First-principles data

* BaPbTi₂O₆ [Pmm2]: DFT-r2SCAN energy of the self-trapped hole level above the valence band maximum 1.06 eV, hole self-trapping energy 0.30 eV